DFT results

| crystal | symmetry | functional | maximum squared thickness-shear coupling factor [%] | maximum effective transverse piezoelectric coefficient e31,f [C m⁻²] | highest figure of merit for piezoelectric energy harvesting [GPa] |
|---|---|---|---|---|---|
| orthorhombic WNd₂O₆ | P2₁2₁2₁ | r2SCAN meta-GGA | 1.2 | 0.64 | 2.6 |
| monoclinic TlLiHPO₃ | C2 | r²SCAN+rVV10 and r²SCAN | 2.1 | 0.16 | 0.3 |
| Ca2MgP2 | Cmc21 | r2SCAN meta-GGA | 3.3 | 0.51 | 2.0 |
| K2Se2 | P-62m | r²SCAN+rVV10 and r²SCAN | 0.3 | 0.05 | 0.05 |
| La3Cu3Sb4 | I-43d | r2SCAN meta-GGA | 1.4 | 0.44 | 0.8 |
| tetragonal GaBiO₂S | P4mm | r2SCAN meta-GGA | 19.6 | 1.60 | 9.0 |
| Ta2O5 | Cm | r2SCAN meta-GGA | 2.8 | 1.25 | 7.0 |
| wurtzite ZnO | - | r2SCAN meta-GGA | 14.5 | 1.31 | 18.5 |
| hexagonal Rb₂Se₂ | P6̄2m | r²SCAN+rVV10 and r²SCAN | 0.3 | 0.05 | 0.05 |
| Mg2SnSiN4 | I-42m | r2SCAN meta-GGA | 4.8 | 0.71 | 6.0 |